Simulation summary

| Formula | Symmetry | System | Functional | Remark | Result |
|---|---|---|---|---|---|
| Sc3NiGa3Ge2 | P-62m | - | DFT (r2SCAN) | - | elastic constant (C11) 151 GPa; elastic constant (C12) 80.1 GPa; elastic constant (C13) 62.7 GPa; elastic constant (C33) 194 GPa; elastic constant (C44) 83.5 GPa |
| La2RhGa4Ge2 | I4/mmm | - | MACE-MPA-0 (machine-learned potential) | - | elastic constant C44 39.52 GPa; Poisson's ratio (Hill average) 0.244; longitudinal speed of sound in a polycrystal 4.361 km/s; transverse speed of sound in a polycrystal 2.538 km/s; elastic Debye temperature 300.1 K |
| strontium diazenide | I4/mmm, #139 | - | DFT (r2SCAN) | - | volume 15.4 Å³/atom |
| NbO6SnTa | P-31c, #163 | - | DFT (r2SCAN) | - | elastic constant (C11) 241 GPa; elastic constant (C12) 125 GPa; elastic constant (C13) 54.0 GPa; elastic constant (C33) 95.8 GPa; elastic constant (C44) 32.0 GPa; elastic constant (C15) 10.8 GPa |
| α-sodium metavanadate | - | conduction electrons | r²SCAN + SOC | The electrons are so heavy that they may hop rather than move in bands, which the calculation assumes | highest power factor over relaxation time (300 K) 14 ×10¹⁰ W/(m K² s); highest power factor over relaxation time (600 K) 16 ×10¹⁰ W/(m K² s); highest power factor over relaxation time (900 K) 17 ×10¹⁰ W/(m K² s) |
| Rh2Si3Y3 | Cmcm, #63 | - | DFT (r2SCAN) | - | colour CIELAB (L*) 72; colour CIELAB (a*) 1; colour CIELAB (b*) 3; colour CIELAB (C*) 3 |
| orthorhombic BaH2(100) deposited on orthorhombic PbZrO3(100) | - | - | r²SCAN+rVV10 with HSE06 band edges | - | valence offset (film less substrate) 0.514 eV; conduction offset (film less substrate) 0.864 eV |
| AgMgSr2 | P4/mmm, #123 | - | DFT (r2SCAN) | - | states at the Fermi level 0.85 per eV per atom |
| CuGeIrRh | F-43m, #216 | - | DFT (r2SCAN) | - | states at the Fermi level per eV per atom of its element (Rh 4d) 0.44; states at the Fermi level per eV per atom of its element (Ir 5d) 0.44; states at the Fermi level per eV per atom of its element (Cu 3d) 0.16; states at the Fermi level per eV per atom of its element (Ge 4s) 0.013; states at the Fermi level per eV per atom of its element (Ge 4p) 0.090 |
| Nb2VRu | P4/mmm | - | DFT (r2SCAN) | - | energy of formation -0.25 eV/atom |
| BaPtSn | P2_13, #198 | - | DFT (r2SCAN) | - | plasma energy 2.2 eV; root mean square Fermi speed 0.54 ×10⁶ m/s; states of both spins at Fermi level 0.20 per eV per atom; electron phonon coupling lambda 0.18; transport electron phonon coupling 0.17; phonon energy below which half of the transport coupling lies 8.6 meV |
| Ir3PY | I4mm, #107 | - | DFT (r2SCAN) | - | shear modulus 82.5 GPa; Young's modulus 221 GPa; Poisson ratio 0.34; density 14 g/cm³; hydrostatic bulk modulus 224 GPa; universal anisotropy index 0.38 |